Calculated properties

When Zr3PtC (Cmcm) is calculated with r²SCAN, the dNN(Zr–C) is 2.32 angstrom and the dNN(Zr–Pt) is 2.78 angstrom.
When Sr₂MgSbO₆ (Fm-3m) is calculated with r²SCAN, the dNN(Sb–O) is 1.96 angstrom, the dNN(Mg–O) is 2.03 angstrom and the dNN(Sr–O) is 2.83 angstrom.
When SrCa(CO3)2 (Pmc21) is calculated with r²SCAN, the dNN(C–O) is 1.26 angstrom, the dNN(Ca–O) is 2.37 angstrom and the dNN(Sr–O) is 2.56 angstrom.
We ran r²SCAN on Mn5PdS8 (F-43m) and found that its dNN(Mn–S) is 2.35 angstrom and its dNN(Pd–S) is 2.36 angstrom.
When alpha-cerium disulfide is calculated with r²SCAN, the smallest sulfur–sulfur separation d_min is 2.13 angstrom and the dNN(Ce–S) is 2.86 angstrom.
When CdTeBr₆ (C2/m) is calculated with r2SCAN+rVV10, the dNN(Te–Br) is 2.68 angstrom and the dNN(Cd–Br) is 2.74 angstrom.
When Hf4PdAu (P4/mmm) is calculated with r²SCAN, the dNN(Hf–Pd) is 2.88 angstrom and the dNN(Hf–Au) is 2.96 angstrom.
We ran r²SCAN on Ca2PtIn8 (P4/mmm) and found that its dNN(Pt–In) is 2.80 angstrom, its smallest indium–indium separation d_min is 3.02 angstrom and its dNN(Ca–In) is 3.23 angstrom.
When Mn3C (P6322) is calculated with r²SCAN, the dNN(Mn–C) is 2.00 angstrom.
We ran r²SCAN on Mn₃Rh₄Si (I4/mmm) and found that its dNN(Mn–Rh) is 2.56 angstrom and its dNN(Rh–Si) is 2.56 angstrom.
We ran r²SCAN on TlPF₆ (thallium hexafluorophosphate) (R-3m) and found that its dNN(P–F) is 1.62 angstrom and its dNN(Tl–F) is 3.06 angstrom.
We ran r²SCAN on BaNiTiS₃ (Cmcm) and found that its dNN(Ni–S) is 2.22 angstrom, its dNN(Ti–S) is 2.48 angstrom and its dNN(Ba–S) is 3.08 angstrom.
When TaPt₂Cu₂ (C2/m) is calculated with r²SCAN, the smallest copper–copper separation d_min is 2.63 angstrom and the dNN(Ta–Pt) is 2.66 angstrom.
We ran r²SCAN on Fe₄Ni₅Rh₄ (I4/m) and found that its dNN(Fe–Ni) is 2.45 angstrom, its smallest nickel–nickel separation d_min is 2.46 angstrom and its dNN(Fe–Rh) is 2.51 angstrom.
We ran r²SCAN on BaAu₁₁Zn (C2/m) and found that its dNN(Au–Zn) is 2.57 angstrom, its smallest gold–gold separation d_min is 2.76 angstrom and its dNN(Ba–Au) is 3.39 angstrom.
When CrMnFe₂N (P4/mmm) is calculated with r²SCAN, the dNN(Fe–N) is 1.91 angstrom, the dNN(Cr–N) is 1.97 angstrom and the dNN(Cr–Mn) is 2.70 angstrom.
We ran r2SCAN+rVV10 on C₁₀H₁₁ClN₃O₄P (P-1) and found that its dNN(H–N) is 1.03 angstrom, its dNN(C–H) is 1.08 angstrom, its smallest nitrogen–nitrogen separation d_min is 1.12 angstrom, its dNN(C–O) is 1.25 angstrom, its dNN(C–N) is 1.31 angstrom and its smallest carbon–carbon separation d_min is 1.38 angstrom.
When Ag₂V₃TeS₆ (Pm) is calculated with r²SCAN, the dNN(V–S) is 2.33 angstrom, the dNN(Ag–S) is 2.55 angstrom and the dNN(Te–S) is 2.64 angstrom.
When WMo₂Se₂S₄ (P3m1) is calculated with r2SCAN+rVV10, the dNN(Mo–S) is 2.41 angstrom, the dNN(W–S) is 2.42 angstrom and the dNN(Mo–Se) is 2.51 angstrom.
When LiTlIn₂I₄ (P2/m) is calculated with r2SCAN+rVV10, the dNN(Li–I) is 3.12 angstrom, the dNN(In–I) is 3.35 angstrom and the dNN(Tl–I) is 3.38 angstrom.
We ran r2SCAN+U on Sr2GdCu2GaO7 (Ima2) and found that its dNN(Ga–O) is 1.83 angstrom, its dNN(Cu–O) is 1.93 angstrom, its dNN(Gd–O) is 2.40 angstrom and its dNN(Sr–O) is 2.46 angstrom.
When HoAuIn (P-62m) is calculated with r²SCAN, the dNN(Au–In) is 2.81 angstrom and the dNN(Ho–Au) is 3.05 angstrom.
When Zr₂Mn₃Ru (P6₃/mmc) is calculated with r²SCAN, the smallest manganese–manganese separation d_min is 2.54 angstrom, the dNN(Mn–Ru) is 2.61 angstrom and the dNN(Zr–Ru) is 3.01 angstrom.
We ran r2SCAN+rVV10 on SiSe₂ (silicon diselenide) (P2₁/c) and found that its dNN(Si–Se) is 2.28 angstrom.